Calculated properties

| Formula | Space group | Case | Functional | Eg (HSE06+G0W0+SOC) [eV] | CBM spin splitting (G0W0+SOC, HSE06 starting point) [eV] | Onset of unoccupied d states measured from EC (G0W0+SOC, HSE06 starting point) [eV] |
|---|---|---|---|---|---|---|
| PtVO₄ | #65 | start: HSE06 | spin-polarised G0W0@HSE06 (with r²SCAN+U's spin-orbit coupling added) | 1.43 | 0.00 | 0.00 |